| Crystal | Symmetry | Functional | Volume of the conventional unit cell [Å³] | Number of atoms in the cell | Volume per atom [Å³] |
|---|---|---|---|---|---|
| Bi2SbTe3 | P-3m1 | r2SCAN+rVV10 | 410.0 | 12 | 34.17 |